| Compound | Space group | Case | Functional | Remark | Result |
|---|---|---|---|---|---|
| tetragonal BaZnGa2Al | I-4m2, #119 | +2% uniaxial deformation along [001] | PBEsol | - | lowest optical-branch frequency at the BZ center (negative for an imaginary mode) 75.50 cm-1 |
| cubic Cs2ZnPbCl6 | Fm-3m, #225 | - | PBEsol | - | lowest optical-branch frequency at the BZ center (negative for an imaginary mode) 18.36 cm-1 |
| cubic Mg6NPAs2 | Fm-3m, #225 | - | GAM | - | lowest optical-branch frequency at the BZ center (negative for an imaginary mode) -87.92 cm-1 |
| rhombohedral InSe | - | at a pressure of 4.5 GPa | r2SCAN+D3(BJ) | - | lowest optical-branch frequency at the BZ center (negative for an imaginary mode) 43.33 cm-1 |
| monoclinic Ge4Sn2S4TeSe | Cm, #8 | -0.5% equibiaxial strain in (001) | PBEsol | - | lowest optical-branch frequency at the BZ center (negative for an imaginary mode) 39.18 cm-1 |
| orthorhombic Sr2Pd3O5 | Cmmm, #65 | - | PET-OMat-S (machine-learned potential) | - | lowest optical-branch frequency at the BZ center (negative for an imaginary mode) -154.4 cm-1 |
| tetragonal Ba2TlSbO6 | I4/m, #87 | - | HSE06 | - | lowest optical-branch frequency at the BZ center (negative for an imaginary mode) 35.23 cm-1 |
| trigonal Si6GeC5 | P31m, #157 | - | MACE-MPA-0 (machine-learned potential) | - | lowest optical-branch frequency at the BZ center (negative for an imaginary mode) 163.2 cm-1 |
| rhombohedral Mg2Cu3S4Te | R3m, #160 | +3% [0001] uniaxial strain, lateral dimensions fixed | PET-OMat-S (machine-learned potential) | - | lowest optical-branch frequency at the BZ center (negative for an imaginary mode) 24.95 cm-1 |
| rhombohedral PbAs2Te4 | R-3m, #166 | same cell size and shape as GeAs2Te4 | optB88-vdW | - | lowest optical-branch frequency at the BZ center (negative for an imaginary mode) 42.62 cm-1 |
| D03 Fe3Ga | - | at a pressure of 2 GPa | HSE06 | - | lowest optical-branch frequency at the BZ center (negative for an imaginary mode) 173.0 cm-1 |
| tetragonal Ti3Zn2In | P4/mmm, #123 | - | r²SCAN | - | lowest optical-branch frequency at the BZ center (negative for an imaginary mode) 86.46 cm-1 |
| trigonal NaSnIrH6 | P3m1, #156 | same cell size and shape as NaPbIrH6 | PBEsol | - | lowest optical-branch frequency at the BZ center (negative for an imaginary mode) 45.66 cm-1; direction-averaged optical dielectric constant 7.250; isotropically averaged refractive index n(λ → ∞) 2.692; ne − no -0.388 |
| cubic MgZrIrIn | F-43m, #216 | - | HSE06 | - | lowest optical-branch frequency at the BZ center (negative for an imaginary mode) 131.5 cm-1 |
| tetragonal TaNb2Mo5 | I4/mmm, #139 | -1% equibiaxial strain in (001) | PBEsol | - | lowest optical-branch frequency at the BZ center (negative for an imaginary mode) 134.8 cm-1 |
| In3Al2P2Sb3 | R3m | -1.5% biaxial strain in the (0001) plane | SevenNet-0 (machine-learned potential) | - | lowest optical-branch frequency at the BZ center (negative for an imaginary mode) 26.13 cm-1 |
| tetragonal MnFe2Co3 | P4/mmm, #123 | - | HISS | - | lowest optical-branch frequency at the BZ center (negative for an imaginary mode) 153.6 cm-1 |
| tetragonal Pt2AgCu3 | P4/mmm, #123 | - | MACE-MPA-0 (machine-learned potential) | - | lowest optical-branch frequency at the BZ center (negative for an imaginary mode) 62.89 cm-1 |
| tetragonal SrTi2Ir3 | P4/mmm, #123 | - | HISS | - | lowest optical-branch frequency at the BZ center (negative for an imaginary mode) 67.49 cm-1 |
| Ag4H3F | I4/mmm | - | HSE06 | - | lowest optical-branch frequency at the BZ center (negative for an imaginary mode) -447.1 cm-1 |
| NiCuTe | F-43m | - | MACE-MPA-0 (machine-learned potential) | - | lowest optical-branch frequency at the BZ center (negative for an imaginary mode) 108.5 cm-1 |
| monoclinic PdAg | C2/m, #12 | - | PET-MAD-S 1.6 (machine-learned potential) | - | lowest optical-branch frequency at the BZ center (negative for an imaginary mode) 80.05 cm-1 |
| MgTi2O4 | Fd-3m | - | HSE06 | - | lowest optical-branch frequency at the BZ center (negative for an imaginary mode) -69.63 cm-1 |
| tetragonal CaLa2Mg | P4/mmm, #123 | - | PBEsol | - | lowest optical-branch frequency at the BZ center (negative for an imaginary mode) 70.93 cm-1; basal-plane ρe-ph at 300 K 63.09 μΩ·cm; 300 K lattice-scattering resistivity along c 72.95 μΩ·cm; electron-phonon mass enhancement parameter λ 0.428; electron mean free path (EMFP) at 300 K 3.670 nm |
| orthorhombic Mg3ZnO4 | Pmmm, #47 | - | PBEsol | - | lowest optical-branch frequency at the BZ center (negative for an imaginary mode) 150.6 cm-1; direction-averaged lattice contribution to the thermal conductivity at 300 K 18.29 W/(m·K); direction-averaged lattice contribution to the thermal conductivity at 300 K with every element isotopically pure 18.90 W/(m·K) |
| orthorhombic RuPtO4 | Cmmm, #65 | -2.4% equibiaxial strain in (001) | HSE06 | doubtful: the run may have ended in a false, metastable or unconverged electronic or spin state | lowest optical-branch frequency at the BZ center (negative for an imaginary mode) -1141 cm-1 |
| orthorhombic MgZrTa | Cmme, #67 | - | PET-OMAD-S (machine-learned potential) | - | lowest optical-branch frequency at the BZ center (negative for an imaginary mode) 29.52 cm-1 |
| In2AlN3 | P3m1 | at 5 GPa | r²SCAN | - | lowest optical-branch frequency at the BZ center (negative for an imaginary mode) 68.72 cm-1; direction-averaged lattice contribution to the thermal conductivity at 300 K 64.93 W/(m·K); κph(300 K) perpendicular to the c axis 72.68 W/(m·K); phonon thermal conductivity along the c-axis at 300 K 49.45 W/(m·K); direction-averaged lattice contribution to the thermal conductivity at 300 K with every element isotopically pure 65.41 W/(m·K) |
| cubic ScHfMo4 | F-43m, #216 | - | PET-OMat-S (machine-learned potential) | - | lowest optical-branch frequency at the BZ center (negative for an imaginary mode) 131.6 cm-1 |
| cubic Cs2RbAsF6 | Fm-3m, #225 | +1.6% uniaxial deformation along [110] | PET-MAD-S 1.6 (machine-learned potential) | - | lowest optical-branch frequency at the BZ center (negative for an imaginary mode) -66.62 cm-1 |
| tetragonal LaRu2SiAs | I4mm, #107 | at a pressure of 2 GPa | PBEsol | - | lowest optical-branch frequency at the BZ center (negative for an imaginary mode) 122.8 cm-1 |
| tetragonal AlB2P2As | I-4m2, #119 | - | PBEsol | - | lowest optical-branch frequency at the BZ center (negative for an imaginary mode) 143.0 cm-1; direction-averaged lattice contribution to the thermal conductivity at 300 K 115.3 W/(m·K); κph(300 K) perpendicular to the c axis 137.3 W/(m·K); direction-averaged lattice contribution to the thermal conductivity at 300 K with every element isotopically pure 117.4 W/(m·K) |